r2SCAN+rVV10 run on monoclinic Sn₃GeSe₄ in P2/c, No. 13 finished: cell volume (16 atoms) = 418.2 Å³
r2SCAN+rVV10 run on orthorhombic FeCu₃Tl₂Te₄ in C222, No. 21 finished: conventional cell volume = 498.4 Å³, number of formula units Z = 2
PET-MAD-S 1.6 (machine-learned potential) run on Zr2NbN3 in Immm finished: volume of the conventional unit cell (12 atoms) = 140.8 Å³, volume per atom = 11.73 Å³
PBEsol run on triclinic Sn₄P₄IBr₃ in P1, No. 1 finished: cell volume V = 338.7 Å³, number of formula units Z = 1, volume per atom = 28.22 Å³
r²SCAN run on RbLaMo2O8 in P4/nnc finished: conventional cell volume (Z = 2) = 394.1 Å³
optB86b-vdW run on trigonal BSCl in P321, No. 150 finished: unit cell volume (42 atoms) = 722.8 Å³
PBEsol run on Ni2GeSi in Pmm2 finished: unit-cell volume = 48.28 Å³, number of formula units Z = 1
PET-OMAD-S (machine-learned potential) run on tetragonal Cu₃LiCl₄ in I4̄2m, No. 121 finished: cell volume (16 atoms) = 301.2 Å³
PBEsol run on tetragonal TiPtRuNb in P4mm, No. 99 finished: cell volume = 60.96 Å³, number of atoms in the cell = 4
r2SCAN0 run on AgCd2F5 in Cmcm finished: cell volume (Z = 4) = 514.2 Å³, volume per atom = 16.07 Å³
LDA run on tetragonal Li₂IrMg in I4/mmm, No. 139 finished: volume of the conventional unit cell = 110.2 Å³, number of formula units Z = 2
PBEsol run on Tl2CS in R-3m finished: cell volume V (hexagonal axes) = 223.7 Å³, number of atoms in the cell = 12, volume per atom = 18.64 Å³
PBE run on LiMgHf2Sb2 in P-4m2 finished: cell volume (Z = 1) = 127.0 Å³
r2SCAN+rVV10 run on cubic YAs in F4̄3m, No. 216 finished: volume of the unit cell = 266.0 Å³, number of formula units Z = 4
HSE06 run on tetragonal ZnIn₂Ba₃ in P4/mmm, No. 123 finished: conventional cell volume = 227.3 Å³, number of atoms in the cell = 6
r²SCAN run on CoNi2H4 in P4/mmm finished: cell volume (7 atoms) = 45.43 Å³, volume per atom = 6.490 Å³
r²SCAN run on BaSr3Ca2S6 in Cm finished: unit cell volume (24 atoms) = 646.5 Å³
vdW-DF-cx run on calciotantite (Ta₄CaO₁₁) finished: unit cell volume (Z = 2) = 411.5 Å³
r²SCAN run on tetragonal Cu₂Pt₅Mn₃ in P4/m, No. 83 finished: cell volume (Z = 2) = 284.2 Å³, volume per atom = 14.21 Å³
r²SCAN run on Na2HfTeO6 in P-31c finished: unit-cell volume (20 atoms) = 267.8 Å³
r2SCAN+U run on monoclinic PuK₂Cl₆ in C2/m, No. 12 finished: conventional cell volume = 561.4 Å³, number of atoms in the cell = 18
r²SCAN run on tetragonal Zn₃Pt₄Ta in P4/mmm, No. 123 finished: unit-cell volume (Z = 1) = 117.4 Å³
r2SCAN+SOC run on AgV4GaC2 in P-6m2 finished: cell volume V (Z = 1) = 97.03 Å³
PBEsol run on rhombohedral AuPd₂Ca₄ in R3̄m, No. 166 finished: unit cell volume (hexagonal axes) = 515.1 Å³, number of atoms in the cell = 21, volume per atom = 24.53 Å³